DFT results

PBEsol, with HSE06's band energies predicts that 2H-SnS2 (space group P-3m1) has an acoustic-phonon share of the inverse hole mobility 1/μ$_h$ (nearest 5%) of 35 %, a hole transport lifetime τ$_{tr}$ of 9 fs, a μ$_h$ along c (tetragonal, trigonal or hexagonal) of 43 cm²/Vs, a hole mobility along the highest-mobility axis (full matrix elements) of 43 cm²/Vs, a thermopower magnitude at a hole density of 10¹⁸ cm⁻³ from the same model of 570 uV/K and a HSE06 valence-band density-of-states mass of 3.31 m₀.

PBEsol, with HSE06's band energies gives Cs$_3$Au$_3$P$_2$ (space group R$\bar{3}$m) an acoustic-phonon share of the inverse hole mobility 1/μ$_h$ (nearest 5%) of 5 %, a hole transport lifetime τ$_{tr}$ of 4 fs, a μ$_h$ along c (tetragonal, trigonal or hexagonal) of 9 cm²/Vs, a hole mobility along the highest-mobility axis (full matrix elements) of 9 cm²/Vs, a thermopower magnitude at a hole density of 10¹⁸ cm⁻³ from the same model of 550 uV/K and a HSE06 valence-band density-of-states mass of 2.07 m₀.